DFT results

## Ba₂Mn₂Rh₂As₃P (C2), under an applied pressure of 4.5 GPa
PBEsol+DMFT results
electronic heat capacity coefficient γ: 22.38 mJ/(mol K²)